First-principles data

* monoclinic ScGa3N4 in Cm, #8: DFT-r2SCAN volume of the unit cell 193.9 Å³, number of formula units Z 2
* tetragonal Mn5Sn7 in I4mm, #107: DFT-r2SCAN volume of the unit cell 509.8 Å³, number of atoms in the cell 24